Calculated properties

BaSb2F12 [P-1] by r2SCAN+rVV10 → phonon free energy at 50 K 55 meV per atom, phonon free energy at 100 K 52 meV per atom, phonon free energy at 200 K 38 meV per atom, phonon free energy at 298 K 15 meV per atom, phonon free energy at 600 K -91 meV per atom, phonon free energy at 1000 K -290 meV per atom
grattarolaite (Fe₃O₃(PO₄)) by r2SCAN+U → phonon free energy at 50 K 80 meV per atom, phonon free energy at 100 K 79 meV per atom, phonon free energy at 200 K 71 meV per atom, phonon free energy at 298 K 57 meV per atom, phonon free energy at 600 K -21 meV per atom, phonon free energy at 1000 K -178 meV per atom
orthorhombic CrP [Pnma] by DFT (r2SCAN) → phonon free energy at 50 K 50 meV per atom, phonon free energy at 100 K 49 meV per atom, phonon free energy at 200 K 40 meV per atom, phonon free energy at 298 K 21 meV per atom, phonon free energy at 600 K -74 meV per atom, phonon free energy at 1000 K -259 meV per atom
CsNaS [P4/nmm] by r2SCAN+rVV10 → phonon free energy at 50 K 23 meV per atom, phonon free energy at 100 K 17 meV per atom, phonon free energy at 200 K -8 meV per atom, phonon free energy at 298 K -45 meV per atom, phonon free energy at 600 K -202 meV per atom, phonon free energy at 1000 K -469 meV per atom
monoclinic KSb₂ [C2/m] by r2SCAN+rVV10 → phonon free energy at 50 K 16 meV per atom, phonon free energy at 100 K 8 meV per atom, phonon free energy at 200 K -23 meV per atom, phonon free energy at 298 K -66 meV per atom, phonon free energy at 600 K -242 meV per atom, phonon free energy at 1000 K -536 meV per atom
orthorhombic SrLaAl₃O₇ [Cmm2] by DFT (r2SCAN) → phonon free energy at 50 K 76 meV per atom, phonon free energy at 100 K 75 meV per atom, phonon free energy at 200 K 66 meV per atom, phonon free energy at 298 K 51 meV per atom, phonon free energy at 600 K -30 meV per atom, phonon free energy at 1000 K -192 meV per atom
tetragonal NiPtHfO₆ [P4₂nm] by r2SCAN+U → phonon free energy at 50 K 67 meV per atom, phonon free energy at 100 K 65 meV per atom, phonon free energy at 200 K 56 meV per atom, phonon free energy at 298 K 39 meV per atom, phonon free energy at 600 K -47 meV per atom, phonon free energy at 1000 K -217 meV per atom
tetragonal SrNi₂P₂ [I4/mmm] by DFT (r2SCAN) → phonon free energy at 50 K 37 meV per atom, phonon free energy at 100 K 33 meV per atom, phonon free energy at 200 K 16 meV per atom, phonon free energy at 298 K -11 meV per atom, phonon free energy at 600 K -135 meV per atom, phonon free energy at 1000 K -360 meV per atom
D024 ZrPd₃ [P6₃/mmc] by DFT (r2SCAN) → phonon free energy at 50 K 27 meV per atom, phonon free energy at 100 K 23 meV per atom, phonon free energy at 200 K 3 meV per atom, phonon free energy at 298 K -29 meV per atom, phonon free energy at 600 K -168 meV per atom, phonon free energy at 1000 K -414 meV per atom
Rb3Cu2Cl7 [Ccce] by r2SCAN+rVV10 → phonon free energy at 50 K 24 meV per atom, phonon free energy at 100 K 18 meV per atom, phonon free energy at 200 K -8 meV per atom, phonon free energy at 298 K -44 meV per atom, phonon free energy at 600 K -200 meV per atom, phonon free energy at 1000 K -467 meV per atom
tetragonal Na₄IrO₄ [I4/m] by DFT (r2SCAN) → phonon free energy at 50 K 54 meV per atom, phonon free energy at 100 K 52 meV per atom, phonon free energy at 200 K 41 meV per atom, phonon free energy at 298 K 21 meV per atom, phonon free energy at 600 K -79 meV per atom, phonon free energy at 1000 K -268 meV per atom
orthorhombic Ni₅Al₃ [Cmmm] by DFT (r2SCAN) → phonon free energy at 50 K 45 meV per atom, phonon free energy at 100 K 43 meV per atom, phonon free energy at 200 K 32 meV per atom, phonon free energy at 298 K 11 meV per atom, phonon free energy at 600 K -94 meV per atom, phonon free energy at 1000 K -292 meV per atom
Cr3Si-type V₃Pt by DFT (r2SCAN) → phonon free energy at 50 K 36 meV per atom, phonon free energy at 100 K 34 meV per atom, phonon free energy at 200 K 19 meV per atom, phonon free energy at 298 K -6 meV per atom, phonon free energy at 600 K -126 meV per atom, phonon free energy at 1000 K -343 meV per atom
orthorhombic Al₂SeO₆ [Pnnm] by DFT (r2SCAN) → phonon free energy at 50 K 91 meV per atom, phonon free energy at 100 K 91 meV per atom, phonon free energy at 200 K 87 meV per atom, phonon free energy at 298 K 78 meV per atom, phonon free energy at 600 K 20 meV per atom, phonon free energy at 1000 K -109 meV per atom
SrRu4Sb12 [Im-3] by DFT (r2SCAN) → phonon free energy at 50 K 25 meV per atom, phonon free energy at 100 K 20 meV per atom, phonon free energy at 200 K -2 meV per atom, phonon free energy at 298 K -36 meV per atom, phonon free energy at 600 K -184 meV per atom, phonon free energy at 1000 K -439 meV per atom
perovskite-type NdRh₃B by DFT (r2SCAN) → phonon free energy at 50 K 40 meV per atom, phonon free energy at 100 K 36 meV per atom, phonon free energy at 200 K 19 meV per atom, phonon free energy at 298 K -9 meV per atom, phonon free energy at 600 K -134 meV per atom, phonon free energy at 1000 K -359 meV per atom
Ca5P8 [C2/m] by DFT (r2SCAN) → phonon free energy at 50 K 44 meV per atom, phonon free energy at 100 K 42 meV per atom, phonon free energy at 200 K 29 meV per atom, phonon free energy at 298 K 6 meV per atom, phonon free energy at 600 K -104 meV per atom, phonon free energy at 1000 K -307 meV per atom
tetragonal BaAu₂O₄ [I4₁/a] by DFT (r2SCAN) → phonon free energy at 50 K 58 meV per atom, phonon free energy at 100 K 55 meV per atom, phonon free energy at 200 K 41 meV per atom, phonon free energy at 298 K 20 meV per atom, phonon free energy at 600 K -84 meV per atom, phonon free energy at 1000 K -277 meV per atom
tetragonal Tl₂CdGeTe₄ [I4̄2m] by r2SCAN+rVV10 → phonon free energy at 50 K 13 meV per atom, phonon free energy at 200 K -35 meV per atom, phonon free energy at 298 K -83 meV per atom, phonon free energy at 600 K -277 meV per atom, phonon free energy at 1000 K -595 meV per atom
triclinic PrMnGeO₅ [P1̄] by r2SCAN+U → phonon free energy at 50 K 68 meV per atom, phonon free energy at 100 K 67 meV per atom, phonon free energy at 200 K 58 meV per atom, phonon free energy at 298 K 41 meV per atom, phonon free energy at 600 K -44 meV per atom, phonon free energy at 1000 K -213 meV per atom
monoclinic Cu₂SiS₃ by DFT (r2SCAN) → phonon free energy at 50 K 44 meV per atom, phonon free energy at 100 K 41 meV per atom, phonon free energy at 200 K 26 meV per atom, phonon free energy at 298 K 2 meV per atom, phonon free energy at 600 K -113 meV per atom, phonon free energy at 1000 K -324 meV per atom
Mg3CdTe4 [P-4m2] by r2SCAN+rVV10 → phonon free energy at 50 K 26 meV per atom, phonon free energy at 100 K 19 meV per atom, phonon free energy at 200 K -6 meV per atom, phonon free energy at 298 K -43 meV per atom, phonon free energy at 600 K -198 meV per atom, phonon free energy at 1000 K -464 meV per atom
cubic Ni₂Zn₃Ge [Fd3̄m] by DFT (r2SCAN) → phonon free energy at 50 K 29 meV per atom, phonon free energy at 100 K 25 meV per atom, phonon free energy at 200 K 4 meV per atom, phonon free energy at 298 K -27 meV per atom, phonon free energy at 600 K -166 meV per atom, phonon free energy at 1000 K -410 meV per atom
Al(OH)2Br·2H2O [C2/c] by r2SCAN+rVV10 → phonon free energy at 50 K 188 meV per atom, phonon free energy at 100 K 187 meV per atom, phonon free energy at 200 K 180 meV per atom, phonon free energy at 298 K 168 meV per atom, phonon free energy at 600 K 104 meV per atom, phonon free energy at 1000 K -23 meV per atom